Computed values

At1 F1 Pb1 in P4/nmm, tetragonal | r²SCAN+rVV10 shifted to the HSE06 gap | calculated onset above band gap 0.69 eV | onset of direct absorption at 10 per μm 3.52 eV | direct absorption at 589 nm 0.00 per μm | efficiency of an ideal solar cell 0.5 μm thick by direct absorption 4.9 %